First-principles data

- Ta-Ti-Ru compound TaTiRu2 (Pmma), under biaxial strain of +1.5% in the (010) plane, other dimensions fixed: PBEsol computed band gap 0.0 eV
- cesium terbium zinc selenide CsTbZnSe3 (Cmcm): HSE06 (remark: 4f levels left out) computed band gap 3.0 eV
- Mg-Au-Bi compound MgAu2Bi (P4/mmm): r2SCAN computed band gap 0.0 eV
- cesium copper niobium telluride Cs2CuNbTe4 (Fddd): HSE06 computed band gap 1.4 eV